## In3PAs2 in P3m1
LDA results
unit cell volume: 160.4 Å³
number of atoms in the cell: 6

## PrCu3Fe4O12 in Im-3
r2SCAN+U results
unit cell volume (Z = 2): 407.2 Å³

## trigonal SbI3
PET-MAD-S 1.6+D3(BJ) (machine-learned potential) results
unit cell volume (hexagonal axes, Z = 6): 978.4 Å³
volume per atom: 40.77 Å³

## Sr2PtZn in Amm2
LDA results
unit cell volume: 209.6 Å³
number of atoms in the cell: 8
volume per atom: 26.19 Å³

## RbGeCl3 in R3c
r2SCAN+rVV10 results
unit cell volume (hexagonal axes, 30 atoms): 887.1 Å³

## ReBr4 in Cmmm
r2SCAN+rVV10 results
unit cell volume: 280.8 Å³
number of formula units Z: 2

## τ1-Fe3Al3Si2
r2SCAN results
unit cell volume: 196.8 Å³
number of formula units Z: 2
volume per atom: 12.30 Å³

## Ta2Co2AlAs in Pmn2_1
HSE06 results
unit cell volume: 180.5 Å³
number of formula units Z: 2

## ordered CsBaAs0.5P0.5 in P4mm
r2SCAN+rVV10 results
unit cell volume (6 atoms): 257.9 Å³

## antifluorite Li2Te
PBE results
unit cell volume (Z = 4): 277.3 Å³
volume per atom: 23.11 Å³

## Y2Zr3Al3 in Amm2
PBE results
unit cell volume (Z = 2): 360.8 Å³
volume per atom: 22.55 Å³

## Ti2CuPd5 in I4/mmm
PBEsol results
unit cell volume (16 atoms): 227.1 Å³
volume per atom: 14.20 Å³

## VPtTe4 in P2/m
PBEsol results
unit cell volume: 149.4 Å³
number of formula units Z: 1

## Mg2Ge3 in Pnnm
PBEsol results
unit cell volume: 205.1 Å³
number of atoms in the cell: 10

## PdCoSi2 in P4/mmm
PBE results
unit cell volume: 49.96 Å³
number of atoms in the cell: 4
volume per atom: 12.49 Å³

## Pb2Zn3S4Se in R3m
PBEsol results
unit cell volume (hexagonal axes): 738.1 Å³
number of atoms in the cell: 30
volume per atom: 24.60 Å³

## α-Mg
RPBE results
unit cell volume: 47.05 Å³
number of atoms in the cell: 2

## Cu4NiS4 in I-42m
r2SCAN results
unit cell volume (Z = 2): 292.1 Å³
volume per atom: 16.23 Å³

## LaIrSb2 in P4/nmm
r2SCAN results
unit cell volume: 200.4 Å³
number of atoms in the cell: 8

## ScCdSn in Cmmm
r2SCAN+rVV10 results
unit cell volume (12 atoms): 261.2 Å³

## Cs3PdAu2Br9 in P-3m1
r2SCAN+rVV10 results
unit cell volume: 451.5 Å³
number of formula units Z: 1

## Nb2NiSb in P2_1/m
HISS results
unit cell volume: 134.8 Å³
number of formula units Z: 2

## AgInTe2 in I-42d
r2SCAN results
unit cell volume (Z = 4): 545.4 Å³

## Y4C2O in Imma
r2SCAN results
unit cell volume (28 atoms): 513.2 Å³
volume per atom: 18.33 Å³